Calculated properties

HSE12 gives Zr3NbAl2C2 [P3m1] a computed band gap E_g of 0.00 eV. HSE06 gives Cs2ZnPb [P42/m] a computed band gap E_g of 0.59 eV. HSE06 gives Sr4AuAg3 [Pmm2] (in the Sr4AuZn3 lattice) a computed band gap E_g of 0.00 eV. r²SCAN gives ScNbSe2 [P63/mmc] a computed band gap E_g of 0.00 eV.